Computed values

As2H3O8Rb3 (P1) by r²SCAN with spin–orbit coupling → energy separation of the spin-split valence bands 0.00 meV, spin-splitting energy ΔE (CB) 0.00 meV